Calculated properties

r2SCAN+rVV10 with HSE06 band edges predicts that a CsS(010)/ZrSe2(0001) stack has a VBO (CsS relative to ZrSe2) of 0.285 eV and a CBO (CsS relative to ZrSe2) of 2.14 eV.
r2SCAN+rVV10 with HSE06 band edges gives a Ga2Se3(010)/CaMg2Sb2(0001) stack a VBO (Ga2Se3 relative to CaMg2Sb2) of -1.03 eV and a CBO (Ga2Se3 relative to CaMg2Sb2) of -0.15 eV.
r2SCAN+rVV10 with HSE06 band edges gives a LiOH(001)/SnO(001) stack a VBO (LiOH relative to SnO) of -1.83 eV and a CBO (LiOH relative to SnO) of 4.11 eV.
r2SCAN+rVV10 with HSE06 band edges predicts that a NaLuS2(10-14)/GaAs(110) stack has a VBO (NaLuS2 relative to GaAs) of -1.43 eV and a CBO (NaLuS2 relative to GaAs) of 0.511 eV.